Calculated properties

Q: What does r²SCAN give for KS8V5 in Cm (temperature: 300 K)?
A: The median speed (heat carriers along the best direction) is 2.2 km/s and the median lifetime (heat carriers along the best direction) is 6.3 ps.

Task: estimate the r²SCAN result for CuMgO2 in I41/amd (temperature: 300 K).
Answer: median speed (heat carriers along the worst direction) 2.4 km/s and median lifetime (heat carriers along the worst direction) 17 ps